Computed values

Calculations on Na in an interstitial position in t-zirconium dioxide with r2SCAN with HSE06 band edges (remark: further charges may be stable) yield a full width at half maximum of the emission band at room temperature for hole capture at charge 0 of 0.55 eV. Calculations on (Br5)(AsF6) in C2/c, monoclinic with r2SCAN+rVV10 yield an electron effective mass m* of 7.60 m0. Calculations on Ba5Ir2O10 in C2221, orthorhombic with r2SCAN yield a spontaneous polarization of 0.0 μC/cm2. With r2SCAN+rVV10, we obtain for Cs7Co4Se8 in C2/c, monoclinic a ΔE_hull of 0.0 meV/atom, a cohesion energy of 3.45 eV atom⁻¹ and a crystallographic density D_x of 4.67 g/cm^3. With HSE06, we obtain for Pb2SmAl3O8 in Pn-3m (remark: 4f levels left out) a calculated band gap of 4.07 eV. With r2SCAN, we obtain for Ca2ZnBiN in P4/mmm an avg. Bader vol. (Ca) of 13.4 Å^3, an avg. Bader vol. (Zn) of 16.3 Å^3, an avg. Bader vol. (Bi) of 43.2 Å^3 and an avg. Bader vol. (N) of 16.6 Å^3. Calculations on Hg3ZnF4 in P21/c, monoclinic with DD-RSH-CAM with spin-orbit coupling yield a calculated band gap of 2.67 eV. With r2SCAN + spin-orbit coupling, we obtain for hole carriers in yttrium scandate in Imma, orthorhombic a maximum PF/τ at room temperature of 5.0 ×10¹⁰ W/(m K² s), a maximum PF/τ at 600 K of 13 ×10¹⁰ W/(m K² s) and a maximum PF/τ at 900 K of 24 ×10¹⁰ W/(m K² s). With r2SCAN, we obtain for Cu2U3Se7 in P63, hexagonal an elastic constant C11 of 130 GPa, an elastic constant C12 of 37.7 GPa, an elastic constant C13 of 46.2 GPa, an elastic constant C33 of 96.3 GPa and an elastic constant C44 of 34.5 GPa. Calculations on SrLa2Sn2 in P4/mbm with r2SCAN yield a lightness (L*) of 74, an a* of -1, a CIELAB b* of 2 and a CIELAB chroma of 2. With r2SCAN+rVV10, we obtain for Cs2HgPdCl6 in I4/mmm, tetragonal a 3p-projected electron count per Cl site in the occupied bands of 5.6 and a normalized first moment of the occupied Cl 3p projected density of states about the VBM of -2.69 eV. Calculations on HgPuI2 in R3m, rhombohedral with r2SCAN+rVV10 yield a mean atomic volume of 37.5 A^3/atom. With r2SCAN, we obtain for sodium perrhenate in I41/a, tetragonal an elastic constant C11 of 56.7 GPa, an elastic constant C12 of 13.5 GPa, an elastic constant C13 of 24.0 GPa, an elastic constant C33 of 56.6 GPa, an elastic constant C44 of 15.7 GPa and an elastic constant C66 of 13.9 GPa. With r2SCAN, we obtain for strontianite (SrCO3) in Pnma an electron effective mass m* of 1.00 m0. With HSE06 + spin-orbit coupling, we obtain for conduction electrons in Sr4Bi2S in Cmce, orthorhombic a thermopower at room temperature for a doping level of 1e+18 cm⁻³ of -205 uV/K and a thermopower at room temperature for a doping level of 1e+19 cm⁻³ of -71 uV/K. With r2SCAN, we obtain for SrMgCu in P-62m a hyperbolic spectral bandwidth Δ(ħω) of 0.00 eV and a mean interband ε″ (800–2500 nm) of 35.